DFT results

According to PET-OMat, harmonic, at constant volume, on a structure that the potential relaxed and DFT didn't, Ni2NdSbO6 (Pnma) has a harmonic vibrational heat capacity at T = 298 K using a machine-learning force field (MLFF) of 196 J/(mol K).